Cu3NbTe2S2 in Cmm2, No. 35 by r2SCAN+rVV10 => unit cell volume 366.1 Å³, number of formula units Z 2
calcium difluoride (CaF2) in P-62m, No. 189 by r²SCAN => unit cell volume (9 atoms) 109.1 Å³
GeSi5 in P-3m1, No. 164 by GFN1-xTB (tight binding) => unit cell volume (12 atoms) 268.5 Å³, volume per atom 22.37 Å³
KCdCO3Cl in P-6m2, No. 187 by LDA => unit cell volume (7 atoms) 109.6 Å³, volume per atom 15.65 Å³
Ir2PtNiAl2 in P4mm, No. 99 by r²SCAN => unit cell volume 79.74 Å³, number of atoms in the cell 6
In2AlN3 in Cmc21 by r2SCAN+rVV10 => unit cell volume 325.4 Å³, number of formula units Z 4
ZrSn2S6 in P21/m by r²SCAN => unit cell volume 439.6 Å³, number of atoms in the cell 18
FeCo7 in P4/mmm, No. 123 by PET-OMat-S (machine-learned potential) => unit cell volume (Z = 1) 87.75 Å³